Crystal	Space group	Theory	Result
SnBrF	P2$_{1}$2$_{1}$2$_{1}$	r²SCAN+rVV10	unit cell volume 311.4 Å³; number of formula units Z 4; volume per atom 25.95 Å³
Y3Rh2Au	P4/mmm	PET-OMat-S (machine-learned potential)	unit cell volume (6 atoms) 127.4 Å³
ZnAuHf$_{4}$	C2/m	GGA-PBEsol	unit cell volume 233.1 Å³; number of formula units Z 2
Cd4SbAsI2	I-4	r²SCAN	unit cell volume 576.7 Å³; number of formula units Z 2